First-principles data

When V4Cr3AgO12 (space group P1) is calculated with PBE+U (remark: another spin order may be lower), the total magnetic moment is 15.0 μB per formula unit.
When RbTlI₄ (space group Pnna, orthorhombic) is calculated with HSE06 hybrid DFT, the total magnetic moment is 0.00 μB per formula unit.
We ran r2SCAN meta-GGA on W₃ReSiAs₅ (space group Cm, monoclinic) and found that its total magnetic moment is 0.00 μB per formula unit.
When Ba₂PbMoO₆ (space group R3, rhombohedral) is calculated with r2SCAN meta-GGA, the total magnetic moment is 0.00 μB per formula unit.